Ni9ScSr2 [R-3m]; DFT (r2SCAN); electric field gradient Vzz at Sr -2.89 ×10²¹ V/m²; strontium electric field gradient (EFG) asymmetry parameter 0.00; modulus of the strontium nuclear quadrupole coupling e²Qq/h 21.3 MHz; position of the highest-frequency peak in the strontium NQR spectrum 3.55 MHz; electric field gradient Vzz at Sc 3.76 ×10²¹ V/m²; scandium electric field gradient (EFG) asymmetry parameter 0.00
VZr4N5 [R-3m]; BEEF-vdW; cell volume per atom 11.5 Å^3/atom
AgPt6Mo [P4/mmm]; DFT (r2SCAN); ⟨q_Bader⟩(Mo) 1.33 e; ⟨q_Bader⟩(Pt) -0.27 e; ⟨q_Bader⟩(Ag) 0.28 e
CuNa2P [Cmcm]; hybrid DFT (HSE06); computed electronic band gap 1.32 eV
CaAuBi [P63mc]; r2SCAN+rVV10; interband ε2 at 3 eV 20; interband ε2 at 5 eV 6.1
Fe13Pt3 [Amm2]; DFT (r2SCAN); maximum local moment m_max 3.03 μ_B; spontaneous magnetization 2.21 T; Fermi-level spin polarization magnitude 50 %; lowest energy among non-FM spin configurations, referenced to FM 86.8 meV per magnetic atom
SnLa4SbO [Cmcm]; r2SCAN+rVV10 (remark: metallic, and in good metals electrons carry most of the heat); Pugh's ratio B/G 1.90; P-wave velocity VP 3.98 km s⁻¹; transverse wave speed cT 2.21 km s⁻¹; average sound speed v_avg 2.46 km s⁻¹; T_Debye 238 K; amorphous limit of the lattice thermal conductivity 0.49 W m-1 K-1
NiSrF6 [R-3m]; DFT (r2SCAN) (remark: without LO-TO splitting); maximum zone-center phonon frequency (no LO-TO splitting) 637 cm-1
Na2CmF6 [P-3]; r2SCAN shifted to the HSE06 gap; n(0) 1.75; ε∞ 3.07; refractive index at 589 nm 2.05; long-wavelength birefringence 0.006; birefringence (λ = 589 nm) 0.055; direct absorption onset at α = 1 μm⁻¹ 2.25 eV
Mg3BiN [P63/mmc]; DFT (r2SCAN); formation energy from the elements -0.52 eV/atom
YMg2AsO6 [R3], R3 ordered phase, 46% dissimilar pairs; HSE06+BSE; Eb^exc of the direct-exciton ground state 0.663 eV; lowest bright exciton energy 5.326 eV; refractive index n at 589 nm with electron-hole interaction 1.951
Ag2CuGaS4 [I-4]; DFT (r2SCAN); plasma energy ħω_p 2.74 eV; Fermi-surface rms average of vF 2.66 ×10⁵ m/s; bulk resistivity × electron mean free path 20.5 ×10⁻¹⁶ Ω m²; smallest principal plasma frequency 2.67 eV; maximum plasma frequency 2.78 eV; product of bulk resistivity and mean free path (ρ0λ) along the optimal axis 19.5 ×10⁻¹⁶ Ω m²
GaHg2CuS4 (20-1) [Cm]; DFT (r2SCAN); surface energy γ 0.26 J/m^2
CuYBaTeS2 [Cmcm]; r2SCAN+rVV10; electric field gradient Vzz at Cu 2.30 ×10²¹ V/m²; copper electric field gradient (EFG) asymmetry parameter 0.54; modulus of the copper nuclear quadrupole coupling e²Qq/h 12.2 MHz; position of the highest-frequency peak in the copper NQR spectrum 6.40 MHz; electric field gradient Vzz at Te -8.69 ×10²¹ V/m²; tellurium electric field gradient (EFG) asymmetry parameter 0.32
Pt6In5B2 [P-62m]; DFT (r2SCAN) (remark: metallic, and in good metals electrons carry most of the heat); Pugh's ratio B/G 2.57; P-wave velocity VP 4.14 km s⁻¹; transverse wave speed cT 2.10 km s⁻¹; average sound speed v_avg 2.35 km s⁻¹; T_Debye 271 K; amorphous limit of the lattice thermal conductivity 0.69 W m-1 K-1
MgIrP [P21/c]; DFT (r2SCAN); C11 204 GPa; C12 67.7 GPa; C13 89.7 GPa; C22 172 GPa; C23 101 GPa; C33 201 GPa
AlKSiO4 [I-4], -1.5% (001) biaxial strain, out-of-plane dimension fixed; HSE06+BSE; Eb^exc of the direct-exciton ground state 1.103 eV; reflectivity at 589 nm 5.408 %; refractive index at 589 nm 1.606; vs lab value: unstrained AlKSiO4 (kalsilite, P63): refractive index 1.54 (at 589 nm, single listed value)
GaIn2TlTe4 [I222]; derived from HSE06 and from an estimate of the branch point (r2SCAN); shifted branch-point energy relative to the valence band maximum 0.231 eV
La2GeO4Se [Pbcm]; hybrid DFT (HSE06); computed electronic band gap 3.38 eV
film of Pm-3m ThRh3(100) on P42/nmc ZrO2(001); r2SCAN+rVV10; shortest distance across the interface 2.04 Å; dipole potential step across the interface -0.02 eV
TiInCu3Te4 [P21/m]; r2SCAN+rVV10; CBM effective mass 0.63 m_0
SnGe3S2Se2 [R3m], -1.5% (0001) biaxial strain, out-of-plane dimension fixed; PET-OMat-S (machine-learned potential); lowest ω_opt(Γ) (< 0 if imaginary) 44.55 cm-1
tungsten digermanide (WGe2) [I4/mmm], biaxial ε∥ = -2.4%, (110) plane; DFT (r2SCAN); D(E) averaged from about 0.2 eV below to about 0.2 eV above EF 0.160 states/eV per atom; mean Fermi speed 4.817 10⁵ m/s; elastic strain energy 28.10 meV/atom; half-trace of the in-plane stress tensor (compression negative) -13.34 GPa
C13H3BBr6F2N2S [P-1]; r2SCAN+rVV10; ⟨q_Bader⟩(F) -0.86 e
RhPdNiS4 [Imma]; DFT (r2SCAN); maximum ρλ over the transport axes 27.5 ×10⁻¹⁶ Ω m²
CeMg4N4 [C2/m]; DFT (r2SCAN); formation energy from the elements -1.01 eV/atom
Sn2OF5 [C2/m]; DFT (r2SCAN); Frohlich parameter (hole) 8.3; Fröhlich α for electrons 3.6
CuLi3Cl4 [R3m]; MACE-MPA-0 (machine-learned potential); elastic modulus C44 7.66 GPa; Poisson's ratio (Hill) 0.341; longitudinal sound velocity vl (polycrystalline) 4.166 km s⁻¹; transverse wave speed cT in a polycrystalline solid 2.047 km s⁻¹; Debye temperature ΘD from the average sound velocity 247.1 K
MoTeSe [P63mc]; r2SCAN+rVV10; energy above hull (E_hull) 24 meV/atom; cohesive energy Ec 4.24 eV/atom; calculated density 7.29 g cm⁻³; E_form (SOC) -0.501 eV/atom
Ti3RhS6 [R-3]; DFT (r2SCAN); computed electronic band gap 0.00 eV
TiMnMg2N4 [P2/m]; DFT (r2SCAN); computed electronic band gap 0.70 eV
1T-vanadium diselenide, applied [1-100]–[11-20] shear of +3%; HISS (remark: doubtful: the cells may be in different spin or electronic states, so their differences needn't come from the stated change); magnetic moment per atom 0.36 Bohr magnetons per atom